Computed values

| formula | symmetry | method | result |
|---|---|---|---|
| BaCa2MgSi2O8 | P-3 | r2SCAN | mean Bader charge on barium atoms 1.61 e; mean Bader charge on calcium atoms 1.61 e; mean Bader charge on magnesium atoms 1.77 e; mean Bader charge on silicon atoms 3.29 e; mean Bader charge on oxygen atoms -1.65 e |
| Y2Co2Ag | Cmmm | r2SCAN | calculated bandgap 0.00 eV |
| NbSe4Tl3 | I-43m, No. 217 | r2SCAN+rVV10 | B_0 26 GPa |
| Al4Cu8La | I4/mmm, No. 139 | r2SCAN | shortest Cu–Al distance 2.51 Å; d_NN(Cu–Cu) 2.51 Å; shortest La–Cu distance 3.06 Å |